First-principles data

r²SCAN predicts that intermetallic Y2HfFe9 [No. 166] has an electrons per atom (filled shells, Y 4d) of 2.4, a band centre from the Fermi level (filled shells, Y 4d) of -1.88 eV, an electrons per atom (filled shells, Hf 5d) of 3.0, a band centre from the Fermi level (filled shells, Hf 5d) of -2.29 eV, an electrons per atom (filled shells, Fe 3d) of 6.8 and a band centre from the Fermi level (filled shells, Fe 3d) of -2.33 eV.
r²SCAN predicts that SrPtTeO6 [No. 149] has a calculated band gap of 2.72 eV.
r2SCAN+rVV10 predicts that the cubic TaC (100)/cubic YP (100) interface has a work of separation of 1.11 J/m², a shortest distance across of 2.62 Å and a contact potential of -0.429 eV.
r²SCAN gives the strontium cobalt silicide SrCo3Si7 [No. 167] a field gradient Vzz (Sr) of 5.00 ×10²¹ V/m², a field gradient's asymmetry (Sr) of 0.00, a quadrupole coupling size (Sr) of 36.9 MHz, a highest NQR line (Sr) of 6.14 MHz, a field gradient Vzz (Co) of -5.60 ×10²¹ V/m² and a field gradient's asymmetry (Co) of 0.39.
r²SCAN gives CsCl-type RuSi [Pm-3m] (at 300 K) a median free path (heat carriers) of 16 nm, a median speed (heat carriers) of 3.7 km/s and a median lifetime (heat carriers) of 4.9 ps.
r²SCAN predicts that β-CeS2 (at a temperature of 600 K) has a lattice thermal conductivity (a) of 1.5 W/(m K), a lattice thermal conductivity (b) of 1.2 W/(m K) and a lattice thermal conductivity (c) of 1.6 W/(m K).
SevenNet-l3i5 (machine-learned potential) gives the intermetallic PdHg (001) surface [No. 198] (t_film = 5.2 Å) a surface energy of 0.67 J/m2.
r²SCAN predicts that LaMn2SiN [No. 63] (uniaxial [100] strain of +1.5%) has a volume of 16.2 Å³/atom.
r²SCAN predicts that intermetallic Pd12Au6Al [No. 148] has a field gradient Vzz (Al) of -0.11 ×10²¹ V/m², a field gradient's asymmetry (Al) of 0.00, a quadrupole coupling size (Al) of 0.378 MHz and a highest NQR line (Al) of 0.113 MHz.
r²SCAN gives Ag4SbS4 [Cmcm] a permittivity at 633 nm (ε1) of 7.1 and a permittivity at 633 nm (ε2) of 2.4.
r²SCAN predicts that the hafnium tin oxide Hf3SnO8 [No. 3] has a switching barrier upper bound of 75.9 meV/atom, a polar well depth upper bound of 32.6 meV/atom and a non-polar reference's energy above the crystal of 32.6 meV/atom.
r2SCAN+rVV10 shifted to the HSE06 gap predicts that Na3NpPu3S8 [R-3m] has a refractive index at 589 nm (across c) of 2.71 and a refractive index at 589 nm (along c) of 2.19.
DFT-LDA gives a sheet of WMoS2Se2 (remark: doubtful) an electron affinity of 4.68 eV.
r²SCAN gives intermetallic Sr3Pt3Ga [No. 12] a calculated band gap of 0.00 eV.
r2SCAN with HSE06 band edges predicts that crystalline Ti3Ru on amorphous HfSiO4 with 7 O/nm² between them (remark: a learned potential made the glass; doubtful) has a hole barrier of 4.499 eV.
HSE gives wurtsalt ZnZrN2 a calculated band gap of 3.25 eV.